Computed values

At the HISS level, a sheet of HfSn2Se6 (R-3) (layer count 2) shows a calculated smallest direct gap of 1.576 eV.
According to r2SCAN, C on Si's site next to interstitial K in alpha-quartz SiO2 (P3221) has a transition level above valence band (+2/+1) of -0.06 eV and a transition level above valence band (+1/0) of 4.33 eV.
According to MACE-MPA-0 (machine-learned potential), Zr2Se (P63/mmc) has a lowest optical phonon at the zone centre (negative if imaginary) of 68.67 cm⁻¹.
According to r2SCAN+rVV10, NiVTe2 (Cmce) has a net moment of 0.00 μB per atom.
According to r2SCAN, MgNi5Al6 (Cmmm) has a states at the Fermi level of 0.29 per eV per atom.
According to r2SCAN, a random alloy of NbxTa1−xC (x = 0.5) (Fm-3m) has a mixing energy of -4.1 meV/atom, an interaction parameter of -0.033 eV per shared site, a density of 11.06 g/cm³ and a volume above Vegard's law of 0.0 %.
At the r2SCAN level, FePt2Ni (Pmmm) shows an energy of formation of -0.27 eV per atom.
At the r2SCAN + SOC level, electrons in Ca6Ge2O (Fm-3m) (remark: The undoped crystal's own electrons and holes change the coefficient by 10 μV/K or more up to 10¹⁸ per cm³ at 600 K and up to 10¹⁹ at 900 K, and the second set's often at heavier doping and lower temperature too. Those values hang on the gap, and on giving electrons and holes the same relaxation time. r2SCAN usually makes a gap too narrow. HSE06 gives these bands a gap of 0.79 eV) shows a highest power factor over relaxation time (300 K) of 4.9 ×10¹⁰ W/(m K² s), a highest power factor over relaxation time (600 K) of 15 ×10¹⁰ W/(m K² s) and a highest power factor over relaxation time (900 K) of 36 ×10¹⁰ W/(m K² s).
According to r2SCAN+rVV10 shifted to the HSE06 gap, NaLiIn2I4 (P2/m) has a calculated onset above band gap of 0.88 eV, an onset of direct absorption at 10 per μm of 3.51 eV, a direct absorption at 589 nm of 0.00 per μm and an efficiency of an ideal solar cell 0.5 μm thick by direct absorption of 3.5 %.
According to r2SCAN, Hg2Cd2S3Se (P3m1) has a mean electron mass of 0.05 electron masses.
According to PBEsol, an AgCu7(110) slab (P4/mmm) (film 3.7 angstroms in thickness) has a surface energy of 1.65 J/m².
According to HSE06, Na2VPN4 (I-4) has a calculated band gap of 3.13 eV.
According to r2SCAN, CuAl3O6 (R3) has an energy of formation of -2.60 eV per atom.
According to r2SCAN+U+rVV10, alpha-Cu(IO3)2 has a share of the heat-carrying phonons' scattering that is by four-phonon collisions at 300 K by the Boltzmann equation in r2SCAN+U of 10.5 % and a free path beyond which half of the heat is carried at 300 K by the Boltzmann equation in r2SCAN+U of 18.1 nm.
According to r2SCAN+DMFT at 600 K with no U on the anions, BaRu2O6 (P-31m) (remark: as a metal, which may be false) has a weight of the conductivity under 0.5 eV by DMFT, as a share of the bands' of 99 %, a daylight transmittance of a 10 nm film by DMFT of 79.7 % and a paramagnet's gap in DMFT's optics of 0.0 eV.
At the r2SCAN level, Dy3Co2Ge4 (C2/m) (remark: 4f moments left out) shows a log moment slope with log volume of 2.00 and a hydrostatic bulk modulus of 99.6 GPa.
At the r2SCAN+rVV10 level, C15H13ClN2O3 (P-1) shows an energy of formation of -0.26 eV per atom.
At the r2SCAN+rVV10 level, Ba3Ru2O7 (Cmmm) shows a hydrostatic bulk modulus of 75.2 GPa.
At the r2SCAN+rVV10 with HSE06 band edges level, the CuBSe2(110)/magnesium oxide (100) interface shows a valence offset (film less substrate) of 0.947 eV and a conduction offset (film less substrate) of -3.40 eV.
According to r2SCAN, Ca2ScAg2 (P4/mbm) has an elastic constant (C11) of 69.8 GPa, an elastic constant (C12) of 31.4 GPa, an elastic constant (C13) of 38.6 GPa, an elastic constant (C33) of 54.4 GPa, an elastic constant (C44) of 26.6 GPa and an elastic constant (C66) of 19.4 GPa.
At the HSE06 level, CrP2Se6 (R3) shows a calculated gap of one spin of 2.65 eV.
According to r2SCAN, α-Sm2S3 (Pnma) has a nearest neighbours (Sm–S) of 2.79 Å.
At the r2SCAN+rVV10 level, K3SiSe3 (C2/m) shows an energy above hull of 0.0 meV/atom, a cohesive energy of 3.48 eV/atom and a density of 3.02 g/cm³.
At the r2SCAN+U level, CrWMoO6 (P-31c) shows a mean spins with what they induce (Cr) of 3 μB and a mean spins with what they induce (Mo) of 3 μB.
According to r2SCAN, Pd5Si2F2 (P1) has a net moment of 0.00 μB per atom.
According to r2SCAN+U shifted to the HSE06 gap, Mn2FeCr3O8 (R-3m) has an onset of direct absorption at 1 per μm of 3.05 eV, a calculated onset above band gap of 0.01 eV, an onset of direct absorption at 10 per μm of 3.25 eV, a direct absorption at 589 nm of 0.00 per μm and an efficiency of an ideal solar cell 0.5 μm thick by direct absorption of 3.9 %.
At the r2SCAN+rVV10 with HSE06 band edges level, N substituting for Te in ordered Hg0.125Cd0.875Te (F-43m) (16e site, x = 0.38, y = 0.38, z = 0.38, in the growth limit that most favours the defect) shows a formation energy with Fermi level at valence band top (charge +1) of 4.83 eV, a formation energy with Fermi level at valence band top (charge 0) of 4.14 eV and a formation energy with Fermi level at valence band top (charge -1) of 4.20 eV.
According to r2SCAN, TlYSi2O6 (C2/c) has a mean electron mass of 1.30 electron masses.
At the r2SCAN+rVV10 level, hafnium monosilicide (210)/hafnium trisulfide (001) shows a shortest distance across of 2.27 Å and an interface dipole of -0.54 eV.
According to r2SCAN with HSE06 band edges, Zr substituting for La in LaCuS2 (P21/c) (remark: further charges may be stable) has a unpaired electrons (charge +1) of 0.00 and a unpaired electrons (charge 0) of 1.
At the r2SCAN+U shifted to the HSE06 gap level, Co8O2(TeO6)(AsO4)2 (P21/c) shows a refractive index at 589 nm (along b) of 2.01, a refractive index at 589 nm (at 41° from c) of 2.04 and a refractive index at 589 nm (at 27° from a) of 2.05.
According to r2SCAN+rVV10, In2ZrBr6 (P4/mnc) has a calculated least direct gap of 2.36 eV.